PET-OMAD-S (machine-learned potential) predicts that Rh1 Ti5 in P4/mmm, No. 123 has a lowest optical-branch frequency at the BZ center (negative for an imaginary mode) of 107.8 cm⁻¹. HSE predicts that Cl1 Ga1 Te1 in Pnnm, No. 58 has a calculated band gap of 3.0 eV. PBEsol+DMFT predicts that Co1 Nb1 O6 V1 in P1, No. 1 has a maximum long-time d-shell magnetic moment in the paramagnetic phase of 2.819 μ_B and a largest instantaneous d-shell moment m_inst of 2.859 μ_B. r²SCAN+rVV10 shifted to the HSE06 gap predicts that F2 Ge1 O1 in C2/m, No. 12 has a direct absorption onset at α = 1 μm⁻¹ of 6.31 eV, a calculated E_onset − Eg of 0.19 eV, a direct absorption onset at α = 10 μm⁻¹ of 7.12 eV, a direct optical absorption coefficient α at λ = 589 nm of 0.00 per μm and an ideal solar conversion efficiency of a 0.5 micron thick PV cell without phonon-assisted absorption of 0.0 %. r²SCAN predicts that Ag3 Ga2 Se6 Tl1 in C2/m, No. 12 has a mean atomic volume of 21 Å^3/atom. r²SCAN gives LiSr2Pt4Si3 in P-4m2 a maximum ρλ over the transport axes of 26.7 ×10⁻¹⁶ Ω m². r²SCAN predicts that Ge1 Mg1 Rb2 Te4 in I-42m, No. 121 has a mean atomic volume of 36 Å^3/atom. GGA-PBEsol gives the (010) surface of ZnGePAs in Cc (15.7 Å film) a surface IP of 5.1 eV. r²SCAN+rVV10 predicts that the Ag (001)/LiCl (001) interface (remark: this method failed a lab check: a work of adhesion's change between two substrates) has an interfacial cleavage energy of 0.380 J/m^2, a work of adhesion Wad (at most 2γ_metal) of 0.375 J/m^2 and an equilibrium wetting angle θeq of 135 deg. r²SCAN+rVV10 with HSE06 band edges predicts that a film of Pnma Mg2SiO4 (100) on Fd-3m MgAl2O4 (111) has a valence band offset Ev(Mg2SiO4) − Ev(MgAl2O4) of -1.27 eV and a conduction band offset Ec(Mg2SiO4) − Ec(MgAl2O4) of -1.76 eV. r²SCAN+rVV10 predicts that F2 O6 P2 Pt1 in P-3, No. 147 (absolute temperature 300 K) has a κ-weighted median phonon group velocity for transport along the most conductive direction of 2.6 km s⁻¹ and a τ_median of heat carriers along the axis of largest κ of 18 ps. r²SCAN gives BaY2Si2O7F2 in P-1 an elastic constant C11 of 142 GPa, an elastic constant C12 of 52.1 GPa, an elastic constant C13 of 74.9 GPa, an elastic constant C22 of 179 GPa, an elastic constant C23 of 71.4 GPa and an elastic constant C33 of 187 GPa. GGA-PBEsol predicts that moganite (silicon(IV) oxide) (under biaxial strain of +1.6% in the (010) plane) (remark: doubtful) has a harmonic mean of the directional hole effective masses of 3.362 mₑ. r²SCAN gives Ag1 Cu1 Ga4 in P4/mmm, No. 123 a lightness in the CIE L*a*b* color space of 90, an a* value of -2, a color parameter b* of -3 and a colour coordinate C* (CIELAB) of 3. HSE12s+SOC predicts that S1 Sb1 V2 in R3m, No. 160 has a calculated band gap of 0.0 eV. HSE06 with spin–orbit coupling gives electrons as charge carriers in pyrochlore lutetium stannate a maximum PF/τ at 300 K of 2.4 ×10¹⁰ W/(m K² s), a maximum PF/τ at 600 K of 6.6 ×10¹⁰ W/(m K² s) and a maximum PF/τ at 900 K of 12 ×10¹⁰ W/(m K² s). r²SCAN predicts that Cu2 Mn1 Pd9 in P4/mmm, No. 123 has a relative change in magnetic moment per unit volumetric strain, (dM/M)/(dV/V) of 1.43 and a bulk modulus B of 172 GPa. r²SCAN gives Cu4 Ni2 Sc1 in I4/mmm, No. 139 a quadrupole asymmetry parameter for copper of 0.92, a modulus of the copper nuclear quadrupole coupling e²Qq/h of 22.3 MHz and a highest ν_NQR(Cu) of 12.6 MHz. r²SCAN predicts that Au1 Ge4 La2 Rh3 in P-4m2, No. 115 has an elastic constant C11 of 183 GPa, an elastic constant C12 of 78.7 GPa, an elastic constant C13 of 119 GPa, an elastic constant C33 of 180 GPa, an elastic constant C44 of 51.4 GPa and an elastic constant C66 of 3.0 GPa. r²SCAN gives Au1 Rh1 Ta2 in Pmmm, No. 47 a bulk elastic modulus of 234 GPa. HSE gives BaBi(PO4)2 in P-3 a maximum absolute site-projected moment within Bi spheres of 0.13 μ_B. r²SCAN gives a Se3 Tl2 Zr1(010) slab in P21/m, No. 11 (4.0 Å slab) a surface electron affinity (EA) of 3.6 eV. r²SCAN predicts that Ag1 O8 S2 Sr1 in P-1, No. 2 has a bulk elastic modulus of 56 GPa. r²SCAN predicts that F6 Hf1 In1 Rb1 in P-31c, No. 163 has an electron effective mass for density of states calculations of 1.2 mₑ, a conduction band effective density of states Nc at 300 K of 3.5e+19 per cm³, a ΔE to next CB of 2.08 eV, an effective hole mass of 1.2 mₑ, an effective hole mass for density of states calculations of 1.5 mₑ and a Nv at 300 K of 4.7e+19 per cm³.